DFT results

compound  symmetry  functional  electronic heat capacity coefficient γ [mJ/(mol K²)]
Co2PtNiCu4  P3m1  PBEsol+DMFT  105.76